Calculations on MnRhCuZn (I-4m2) with r2SCAN yield a ρλ product along the least favorable axis of 27.4 ×10⁻¹⁶ Ω m². Calculations on GaCd₂Ca₃ (P-3m1) with r2SCAN yield a ρλ product along the least favorable axis of 14.5 ×10⁻¹⁶ Ω m².